Calculated properties

Formula  Symmetry  Method  Result  experiment
AgHgSBr  Pmma  HSE  clamped-ion dielectric permittivity ε(∞) 5.08; optical refractive index 2.25; birefringence Δn 0.067; sub-bandgap reflectance 0.148; electronic dipole polarizability 14.3 Å³ per formula unit  -
alpha-NaVO3  -  HSE  clamped-ion dielectric permittivity ε(∞) 3.03; optical refractive index 1.74; birefringence Δn 0.167; sub-bandgap reflectance 0.073; electronic dipole polarizability 6.67 Å³ per formula unit  NaVO3 (β, metamunirite, Pnma): refractive index 1.78 (at 589 nm, least principal value)
Ca2AlSbO6  P21/c, monoclinic  r²SCAN  clamped-ion dielectric permittivity ε(∞) 3.63; ionic part of the relative permittivity 11.0; optical refractive index 1.90; birefringence Δn 0.011; sub-bandgap reflectance 0.097; electronic dipole polarizability 12.3 Å³ per formula unit  -
Lu5Ru2O12  C2/m, monoclinic  r2SCAN and PBEsol+U  clamped-ion dielectric permittivity ε(∞) 6.21; ionic part of the relative permittivity 12.1; optical refractive index 2.49; birefringence Δn 0.373; sub-bandgap reflectance 0.183; electronic dipole polarizability 35.5 Å³ per formula unit  -
BaSr2CrF8  P-1  HSE  clamped-ion dielectric permittivity ε(∞) 2.19; optical refractive index 1.48; birefringence Δn 0.018; sub-bandgap reflectance 0.037; electronic dipole polarizability 13.4 Å³ per formula unit  -
orthorhombic YInO3  -  r²SCAN  clamped-ion dielectric permittivity ε(∞) 4.22; ionic part of the relative permittivity 31.7; optical refractive index 2.06; birefringence Δn 0.046; sub-bandgap reflectance 0.119; electronic dipole polarizability 7.99 Å³ per formula unit  -
Ca2MgRuO6  P21/c, monoclinic  HSE  clamped-ion dielectric permittivity ε(∞) 6.48; optical refractive index 2.55; birefringence Δn 0.223; sub-bandgap reflectance 0.190; electronic dipole polarizability 17.5 Å³ per formula unit  -
FeAl2O4  I41/amd, tetragonal  HSE  clamped-ion dielectric permittivity ε(∞) 3.33; optical refractive index 1.83; birefringence Δn 0.045; sub-bandgap reflectance 0.085; electronic dipole polarizability 7.07 Å³ per formula unit  FeAl2O4 (hercynite, Fd-3m): refractive index 1.8 (at 589 nm)
BaAg2GeSeS3  P1, triclinic  r2SCAN and r2SCAN+rVV10  clamped-ion dielectric permittivity ε(∞) 6.29; ionic part of the relative permittivity 5.29; optical refractive index 2.51; birefringence Δn 0.212; sub-bandgap reflectance 0.185; electronic dipole polarizability 29.3 Å³ per formula unit  -
PdS2O7  P21/c, monoclinic  HSE  clamped-ion dielectric permittivity ε(∞) 2.91; optical refractive index 1.71; birefringence Δn 0.018; sub-bandgap reflectance 0.068; electronic dipole polarizability 12.3 Å³ per formula unit  -
Ag2ZnSiO4  Pc, monoclinic  HSE  clamped-ion dielectric permittivity ε(∞) 3.60; optical refractive index 1.90; birefringence Δn 0.014; sub-bandgap reflectance 0.096; electronic dipole polarizability 11.5 Å³ per formula unit  -
Mn5TiO12  C2/m, monoclinic  HSE  clamped-ion dielectric permittivity ε(∞) 6.18; optical refractive index 2.49; birefringence Δn 1.067; sub-bandgap reflectance 0.182; electronic dipole polarizability 28.8 Å³ per formula unit  -
Na2AgAs  Cmcm, orthorhombic  r²SCAN  clamped-ion dielectric permittivity ε(∞) 9.47; ionic part of the relative permittivity 6.98; optical refractive index 3.08; birefringence Δn 0.911; sub-bandgap reflectance 0.260; electronic dipole polarizability 16.0 Å³ per formula unit  -
Rb2Sr2(CO3)3  I213, cubic  HSE  clamped-ion dielectric permittivity ε(∞) 2.46; optical refractive index 1.57; birefringence Δn 0.000; sub-bandgap reflectance 0.049; electronic dipole polarizability 18.6 Å³ per formula unit  -
beta-Ba2TiO4  -  HSE  clamped-ion dielectric permittivity ε(∞) 3.46; optical refractive index 1.86; birefringence Δn 0.046; sub-bandgap reflectance 0.091; electronic dipole polarizability 13.4 Å³ per formula unit  refractive index 1.954 (at 589 nm, greatest principal value)
Sr3CaO4  Cmmm, orthorhombic  HSE  clamped-ion dielectric permittivity ε(∞) 3.37; optical refractive index 1.84; birefringence Δn 0.000; sub-bandgap reflectance 0.087; electronic dipole polarizability 13.8 Å³ per formula unit  -